Simulation summary

Task: estimate the r²SCAN result for LaPt2Al9 in I4_1/amd.
Answer: field gradient Vzz (La) -1.37 ×10²¹ V/m², field gradient's asymmetry (La) 0.00, quadrupole coupling size (La) 6.84 MHz and highest NQR line (La) 1.46 MHz

Q: What does PET-OMat-S (machine-learned potential) give for ordered AlP0.8Sb0.2 in R3m?
A: The bulk modulus is 72 GPa.

Task: estimate the r²SCAN result for Ca2CuZn in P4/mmm.
Answer: wavelength (dip in reflectance) 470 nm and reflectance (dip in reflectance) 40 %

Q: What does r²SCAN give for CsAlH4 in Pnma?
A: The rms displacement along one axis at 0 K (Cs) is 0.057 Å, the rms displacement along one axis at 0 K (Al) is 0.079 Å and the rms displacement along one axis at 0 K (H) is 0.184 Å.

Task: estimate the r²SCAN result for La2PtAu3Ga4 in P-4m2.
Answer: plasma frequency 4.31 eV, rms Fermi velocity 5.38 ×10⁵ m/s, resistivity times mean free path 15.0 ×10⁻¹⁶ Ω m², lowest plasma frequency 2.26 eV, highest plasma frequency 5.04 eV and resistivity times mean free path along best axis 11.1 ×10⁻¹⁶ Ω m²

Q: What does HSE06 + SOC give for positive charge carriers (holes) in YInS3 in P2_1/m?
A: The highest power factor over relaxation time (300 K) is 8.4 ×10¹⁰ W/(m K² s) and the highest power factor over relaxation time (600 K) is 15 ×10¹⁰ W/(m K² s).

Task: estimate the r2SCAN+U+rVV10 result for Ga2TiO4Se in Pnc2.
Answer: formation energy -2.15 eV per atom

Q: What does r²SCAN give for LaTiO2N in P1?
A: The electron density of states mass is 2.3 m_e, the effective density of conduction states at 300 K is 8.6e+19 per cm³, the distance to the next conduction band is 0.35 eV, the hole mass is 0.72 m_e, the hole density of states mass is 1.4 m_e and the effective density of valence states at 300 K is 4.3e+19 per cm³.

Task: estimate the r2SCAN+rVV10 result for ThHTeI in R3m.
Answer: energy above hull 0.0 meV/atom, cohesive energy 4.42 eV/atom, density 7.14 g/cm³ and formation energy with spin-orbit coupling -1.250 eV/atom

Task: estimate the r²SCAN result for SrAgRu2O8 in C2/m.
Answer: mean Bader basin volume (Ag) 16.5 Å³, mean Bader basin volume (Sr) 17.9 Å³, mean Bader basin volume (Ru) 12.6 Å³ and mean Bader basin volume (O) 16.9 Å³

Task: estimate the r²SCAN result for Ca3LaIn2 in Pmc21.
Answer: field gradient Vzz (La) 7.02 ×10²¹ V/m², field gradient's asymmetry (La) 0.02, quadrupole coupling size (La) 34.9 MHz and highest NQR line (La) 7.49 MHz

Q: What does anisotropic Eliashberg theory in r2SCAN give for Ca3RhGa3 in C2/m?
A: The superconducting temperature by anisotropic Eliashberg theory in r2SCAN, with any correction for spin-orbit coupling is 0.6 K.

Task: estimate the r²SCAN result for ordered Sn0.125Ge0.875 in P-43m.
Answer: volume 24.3 Å³ per atom

Q: What does r²SCAN give for W at the Au position (W_Au) in β-Ti3Au in Pm-3n (12.5% W-doped)?
A: The density of states within about 0.4 eV of the Fermi level is 1.134 states/eV per atom.

Task: estimate the HSE06 + SOC result for electron transport in Sr3MgTa2O9 in P-3m1.
Answer: Seebeck coefficient at 600 K (doping 1e+18 per cm³) -573 μV/K, Seebeck coefficient at 600 K (doping 1e+19 per cm³) -377 μV/K, Seebeck coefficient at 600 K (doping 1e+20 per cm³) -206 μV/K and Seebeck coefficient at 600 K (doping 1e+21 per cm³) -102 μV/K

When PtSn (B8_1, P63/mmc) is measured, the band gap is 0 eV (a metal, no gap).
Q: What does r²SCAN give for PtSn in Pnma?
A: The computed band gap with spin-orbit coupling is 0.00 eV.

Task: estimate the r²SCAN result for La5Mg2Al in I4/mmm.
Answer: states at the Fermi level 1.12 per eV per atom

Task: estimate the HSE06 + SOC result for positive charge carriers (holes) in ordered BaHf0.5Zr0.5S3 in Fm-3m.
Answer: Seebeck coefficient at 900 K (doping 1e+18 per cm³) 732 μV/K, Seebeck coefficient at 900 K (doping 1e+19 per cm³) 559 μV/K, Seebeck coefficient at 900 K (doping 1e+20 per cm³) 362 μV/K and Seebeck coefficient at 900 K (doping 1e+21 per cm³) 170 μV/K

Q: What does HSE give for C42H22N8O2 in C2?
A: The computed band gap is 1.41 eV.

Task: estimate the r²SCAN result for Rb2Pd3US6 in Fmmm.
Answer: hole mass (along c) 2.9 m_e, hole mass (along b) 3.1 m_e and hole mass (along a) 3.4 m_e

Q: What does r2SCAN+rVV10 give for the (0001) surface of Be4As2O in R-3?
A: The surface energy is 0.53 J/m².

Task: estimate the r²SCAN result for K3Y2PuO6 in C2/m.
Answer: energy above hull 4 meV/atom, cohesive energy 5.50 eV/atom, density 5.34 g/cm³ and formation energy with spin-orbit coupling -2.907 eV/atom

Task: estimate the r2SCAN+U result for Ca2FeSbO6 in P2_1/c.
Answer: bulk over shear modulus 1.88, longitudinal sound speed 7.60 km/s, transverse sound speed 4.24 km/s, mean sound speed 4.72 km/s, Debye temperature 620 K and minimum lattice thermal conductivity 1.7 W/(m K)

Q: What does GAM give for ordered Hf0.5Ti0.5Fe2 in F-43m (remark: doubtful)?
A: The lowest optical phonon at the zone centre (negative if imaginary) is 155.3 cm⁻¹.